First-principles data

Formula & Space group & Case & Method & Remark & Result \\
\hline
monoclinic Bi₂AgPd₈ & No. 12 & - & r²SCAN & - & lightness in the CIE L*a*b* color space 82; a* 1; b* (CIELAB color) 2; chroma C* 2 \\
rhombohedral In₅NP₂As₂ & No. 160 & at 1 gigapascals & HSE & - & volume 24.3 Å³/atom \\
trigonal AlGa₃AsSb₃ & No. 156 & - & HSE12s & - & wavenumber of the lowest-lying optical phonon at the Brillouin zone centre (negative if imaginary) 41.76 cm^-1 \\
orthorhombic Sn₂SbTe₄ & No. 65 & - & r2SCAN+rVV10 & - & real dielectric function ε1(633 nm) 11; Im(ε) at 633 nm 36 \\
antiperovskite SnCo₃C & No. 221 & - & r²SCAN & - & wavelength at the reflectance minimum 430 nm; R at the reflectance dip 35 % \\
sapphire (Al₂O₃) & - & H in an interstitial position complexed with C incorporated on the Al sublattice & r²SCAN & C_Al–H_i(-4) can rearrange into a lower defect; some electrons of C_Al–H_i(-4) may be the host's own; C_Al–H_i(-4) may not be converged; the host may rearrange around C_Al–H_i(-3) & ε(3-/4-) − Ev 6.72 eV \\
rhombohedral SnSTe & No. 166 & - & r2SCAN+D3(BJ) & - & mean density of states in a window of roughly ±0.2 eV centred on EF 0.248 states/eV per atom \\
monoclinic PbAgBr₄ & No. 14 & - & r2SCAN+rVV10 & - & N(EF) 0.72 per eV per atom \\
inverse Heusler Mn2FeAl & F-43m & - & HSE & doubtful & wavenumber of the lowest-lying optical phonon at the Brillouin zone centre (negative if imaginary) 157.9 cm^-1 \\
zircon-type YAsO₄ & - & native O interstitial, growth conditions giving the lowest defect formation energy & r2SCAN with HSE06 band edges & - & formation energy with the Fermi level at midgap 3.29 eV \\
anti-ThCr2Si2-type BiGd₂O₂ & - & under biaxial strain of +1% in the (001) plane & GGA-PBEsol & - & magnetic moment 2.79 μB per atom \\
monoclinic MgAsS₃ & No. 12 & calculated at 600 K & r2SCAN+rVV10 & - & Λ_median of heat-carrying phonons 29 nm; median speed of heat-carrying phonons 2.9 km s⁻¹; median heat-carrier lifetime 8.0 ps \\
monolayer SnSe on W(111) & - & - & r2SCAN+rVV10 with HSE06 band edges & the sheet didn't stay whole; this method failed a lab check: a barrier's change between two contacts, against spectra & φBn 0.685 eV; φBp 0.86 eV \\
tetragonal Ag₈Nb & No. 139 & - & r²SCAN & without LO-TO splitting & highest Γ-point phonon frequency 172 cm^-1 \\
Sc2RuSn & P4/mmm & - & r²SCAN & - & electric field gradient (EFG) Vzz at scandium nuclei 0.64 ×10²¹ V/m²; Sc-site field-gradient asymmetry parameter 0.00; Sc NQCC (absolute value) 3.42 MHz; Sc NQR frequency ν_NQR (highest line) 0.733 MHz; electric field gradient (EFG) Vzz at ruthenium nuclei 11.3 ×10²¹ V/m²; Ru-site field-gradient asymmetry parameter 0.00 \\
orthorhombic Ga₂Rh₂Ba & No. 70 & - & r²SCAN & - & gallium 4p occupation number per atom 2.1; occupied Ga 4p band centre relative to EF -2.55 eV \\
chalcopyrite AlGaP₂ & - & temperature: 300 & Boltzmann equation in the hybrid HSE06 & - & mean phonon thermal conductivity at 300 K from Boltzmann transport with the HSE06 hybrid functional 46.03 W/(m K); lowest principal lattice thermal conductivity κ_lat at T = 300 K with the HSE06 hybrid functional 45.6 W/(m K); κL,max/κL,min at 300 K (HSE06, BTE) 1.03; mean ratio of phonon linewidth to phonon frequency at 300 K from the Boltzmann equation with HSE06 force constants 0.47 %; fractional contribution of the wave-like channel to κph at T = 300 K (BTE, HSE06 force constants) 0.51 % \\
skutterudite Co₂Ge₃S₃ & - & H in an interstitial position, growth conditions giving the lowest defect formation energy & r2SCAN with HSE06 band edges & - & formation energy with the Fermi level at midgap 1.01 eV \\
orthorhombic Pt₂MgP & No. 62 & - & r²SCAN & - & electric field gradient (EFG) Vzz at magnesium nuclei 1.47 ×10²¹ V/m²; Mg-site field-gradient asymmetry parameter 0.08; Mg NQCC (absolute value) 7.09 MHz; Mg NQR frequency ν_NQR (highest line) 2.12 MHz; electric field gradient (EFG) Vzz at phosphorus nuclei 3.37 ×10²¹ V/m²; P-site field-gradient asymmetry parameter 0.90 \\
tetragonal Al₅CoTi & No. 123 & - & GGA-PBEsol & - & wavenumber of the lowest-lying optical phonon at the Brillouin zone centre (negative if imaginary) 194.2 cm^-1; 300 K lattice-scattering resistivity in the basal plane 10.68 μΩ-cm; phonon-limited resistivity along the c axis at 300 K 15.50 μΩ-cm; total EPC strength λ 0.220; electronic mean free path at T = 300 K 12.87 nm \\
monoclinic Ag₂CeCs₂S₄ & No. 12 & - & r2SCAN+rVV10 & - & cerium 4f band centre (filled states only, valence band top at zero) -1.10 eV; sulfur 3p occupation number per atom 4.8; sulfur 3p band centre (filled states only, valence band top at zero) -2.23 eV \\
BiAgCs₂I₆ double perovskite & - & - & r2SCAN + spin-orbit coupling & - & r²SCAN bandgap including SOC 0.82 eV \\
rhombohedral ZrAg₃F₇ & No. 160 & - & PET-MAD-S 1.6 (machine-learned potential) & - & arithmetic mean of the Voigt and Reuss shear moduli 14.68 GPa; E_Hill 40.64 GPa; single-crystal elastic constant C11 74.82 GPa; single-crystal elastic constant C12 41.45 GPa; single-crystal elastic constant C13 52.27 GPa; single-crystal elastic constant C33 98.18 GPa \\
monoclinic BaMn₂O₉P₂ & No. 5 & - & r2SCAN+U and HSE06 & - & largest longitudinal piezoelectric stress constant 0.21 C m⁻²; maximum longitudinal piezoelectric coefficient d33* 5.4 pC/N; largest shear piezoelectric modulus d 14.2 pC/N; highest longitudinal piezoelectric coefficient g 67.4 mV m/N; maximum k_t² 0.6 %; max. thickness-shear k² 3.7 % \\